First-principles data

According to DFT-r2SCAN, La2MoC2 (P42/mnm) has an energy above the hull (EAH) of 0.0 meV per atom, a cohesive energy Ec of 6.01 eV/atom, a DOS at the Fermi level of 0.49 per eV per atom, a γ_band of 5.75 mJ/(mol K²) and a crystallographic density Dx of 7.25 g/cm³.
According to DFT-r2SCAN, Cu5SnGe (P4/mmm) has an energy above the hull (EAH) of 81 meV per atom, a cohesive energy Ec of 3.72 eV/atom, a DOS at the Fermi level of 0.28 per eV per atom, a γ_band of 4.55 mJ/(mol K²), a crystallographic density Dx of 8.41 g/cm³ and a formation energy per atom including spin-orbit coupling of 0.082 eV/atom.